DFT results

[r2SCAN meta-GGA] ordered Ti3In0.5Ga0.5 in P-6m2: plasma frequency = 1.74 eV, rms Fermi velocity = 2.08 ×10⁵ m/s, resistivity times mean free path = 36.6 ×10⁻¹⁶ Ω m², lowest plasma frequency = 1.65 eV, highest plasma frequency = 1.91 eV, resistivity times mean free path along best axis = 30.7 ×10⁻¹⁶ Ω m²
[r2SCAN meta-GGA] InCuZr in P63mc: plasma frequency = 2.27 eV, rms Fermi velocity = 3.77 ×10⁵ m/s, resistivity times mean free path = 39.7 ×10⁻¹⁶ Ω m², lowest plasma frequency = 1.84 eV, highest plasma frequency = 2.46 eV, resistivity times mean free path along best axis = 35.0 ×10⁻¹⁶ Ω m²
[r2SCAN meta-GGA] PdNiAs in Pnma: plasma frequency = 4.28 eV, rms Fermi velocity = 4.15 ×10⁵ m/s, resistivity times mean free path = 11.8 ×10⁻¹⁶ Ω m², lowest plasma frequency = 4.08 eV, highest plasma frequency = 4.63 eV, resistivity times mean free path along best axis = 10.9 ×10⁻¹⁶ Ω m²
[r2SCAN meta-GGA] GaPtZr in P-62m: plasma frequency = 3.23 eV, rms Fermi velocity = 5.79 ×10⁵ m/s, resistivity times mean free path = 27.8 ×10⁻¹⁶ Ω m², lowest plasma frequency = 0.82 eV, highest plasma frequency = 5.47 eV, resistivity times mean free path along best axis = 9.67 ×10⁻¹⁶ Ω m²
[r2SCAN meta-GGA] Cu2Y2Ge3 in Cmcm: plasma frequency = 2.92 eV, rms Fermi velocity = 5.26 ×10⁵ m/s, resistivity times mean free path = 32.9 ×10⁻¹⁶ Ω m², lowest plasma frequency = 1.92 eV, highest plasma frequency = 3.41 eV, resistivity times mean free path along best axis = 25.6 ×10⁻¹⁶ Ω m²
[r2SCAN meta-GGA] Sn3GaSr in C2/m: plasma frequency = 4.74 eV, rms Fermi velocity = 8.02 ×10⁵ m/s, resistivity times mean free path = 19.2 ×10⁻¹⁶ Ω m², lowest plasma frequency = 2.34 eV, highest plasma frequency = 6.69 eV, resistivity times mean free path along best axis = 10.6 ×10⁻¹⁶ Ω m²
[r2SCAN+rVV10] HgTaS2 in R-3m: plasma frequency = 4.02 eV, rms Fermi velocity = 5.70 ×10⁵ m/s, resistivity times mean free path = 18.4 ×10⁻¹⁶ Ω m², lowest plasma frequency = 2.14 eV, highest plasma frequency = 4.69 eV, resistivity times mean free path along best axis = 13.9 ×10⁻¹⁶ Ω m²
[r2SCAN meta-GGA] Sn4Ag4Sr3 in Immm: plasma frequency = 3.39 eV, rms Fermi velocity = 4.62 ×10⁵ m/s, resistivity times mean free path = 21.4 ×10⁻¹⁶ Ω m², lowest plasma frequency = 2.98 eV, highest plasma frequency = 3.89 eV, resistivity times mean free path along best axis = 16.6 ×10⁻¹⁶ Ω m²